At the r2SCAN level, the bismuth gallium oxide BiGaO3 (P21/c) shows a calculated SOC-corrected minimum direct gap of 3.43 eV.

According to r2SCAN, Li3(N2H4)(BH4)3 (P21) has a B 2p orbital occupancy per atom of 2.9, a normalized first moment of the occupied B 2p projected density of states about the VBM of -1.45 eV, a N 2p orbital occupancy per atom of 3.9, a normalized first moment of the occupied N 2p projected density of states about the VBM of -3.84 eV, a H 1s orbital occupancy per atom of 0.9 and a normalized first moment of the occupied H 1s projected density of states about the VBM of -3.01 eV.

According to r²SCAN and HSE06, the cesium oxide CsO3 (P21/c) has an ε(0) of 6.1.

At the r2SCAN level, the manganese silicide Mn3Si (I4/mmm) shows a net magnetization of 0.27 μB per atom.

According to r²SCAN+rVV10, tungsten disilicide (001) on top of HgCdTe2(001) [zincblende (100)] has a shortest nearest-neighbour distance across the interface of 2.50 Å and an interface dipole Δ of 0.31 eV.

According to r²SCAN+rVV10, intermetallic Y3TiBi5 (P63/mcm) has an imaginary dielectric function ε2 (interband only) at 3 eV of 16 and an imaginary dielectric function ε2 (interband only) at 5 eV of 8.7.

At the r2SCAN level, CaNiGaSi (R3m) shows a Ni 3d orbital occupancy per atom of 8.9, a nickel 3d band centre (filled states only, Fermi level at zero) of -2.19 eV, a Ga 4s orbital occupancy per atom of 1.3, a gallium 4s band centre (filled states only, Fermi level at zero) of -6.22 eV, a Ga 4p orbital occupancy per atom of 2.5 and a gallium 4p band centre (filled states only, Fermi level at zero) of -3.03 eV.

At the r²SCAN+rVV10 level, C4H8N3O3P (P21) shows an energy separation ΔE to the next valence band of 0.00 eV.

According to r2SCAN, an intermetallic Mn3CoAl4(100) slab (P4/mmm) (outermost layer Mn3Co, subsurface 4 Al) has a work function Φ of 3.90 eV.

At the r2SCAN level, ordered ZnSn0.5Si0.5N2 (I-4) shows a 298 K rms displacement ⟨u_c²⟩^(1/2) of zinc atoms of 0.073 Å, a r.m.s. amplitude of thermal vibration of Zn transverse to the c-axis at T = 298 K of 0.070 Å, a 298 K rms displacement ⟨u_c²⟩^(1/2) of tin atoms of 0.057 Å, a r.m.s. amplitude of thermal vibration of Sn transverse to the c-axis at T = 298 K of 0.059 Å, a 298 K rms displacement ⟨u_c²⟩^(1/2) of silicon atoms of 0.054 Å and a r.m.s. amplitude of thermal vibration of Si transverse to the c-axis at T = 298 K of 0.056 Å.

According to r²SCAN+rVV10 with HSE06 band edges, an oxygen monovacancy in α-V2O5 (Pmmn) (4e (0.25, 0.1, 0.49), under optimal growth conditions for forming this defect) (remark: further charges may be stable) has a ΔEf(q = +2) with the Fermi energy at the VBM of -3.97 eV and a ΔEf(q = +1) with the Fermi energy at the VBM of -1.50 eV.

According to r2SCAN, the lutetium bismuth oxide LuBi3O6 (R-3) (remark: without LO-TO splitting) has a maximum zone-center phonon frequency (no LO-TO splitting) of 628 cm-1.

According to r²SCAN+SOC, Au2Cu4MgZn (C222) has a DOS within ~0.4 eV of EF of 0.283 states/eV per atom.

At the r2SCAN level, intermetallic La3Al2Sn4 (C2/m) shows an unscreened plasma frequency of 3.51 eV, a square root of the mean-square Fermi velocity of 5.10 ×10⁵ m/s, a ρ·λ of 21.7 ×10⁻¹⁶ Ω m², a min. plasma freq. of 2.94 eV, a largest intraband plasma frequency of 3.97 eV and a ρλ product along the best axis of 17.9 ×10⁻¹⁶ Ω m².

According to SevenNet-0 (machine-learned potential), the actinium copper fluoride AcCuF6 (R-3m) has a volume per atom of 12.9 Å³/atom.

According to r²SCAN + SOC, electron carriers in ordered Ga0.875Al0.125Sb (F-43m) (remark: The undoped crystal's own electrons and holes change the coefficient by 10 μV/K or more up to 10¹⁸ per cm³ at 600 K and up to 10¹⁹ at 900 K, and the second set's often at heavier doping and lower temperature too. Those values hang on the gap, and on giving electrons and holes the same relaxation time. r2SCAN usually makes a gap too narrow. HSE06 gives these bands a gap of 0.76 eV) has a Seebeck coefficient at 300 K and a carrier concentration of 1e+18 cm⁻³ of -158 μV/K, a Seebeck coefficient at 300 K and a carrier concentration of 1e+19 cm⁻³ of -156 μV/K and a Seebeck coefficient at 300 K and a carrier concentration of 1e+20 cm⁻³ of -70 μV/K.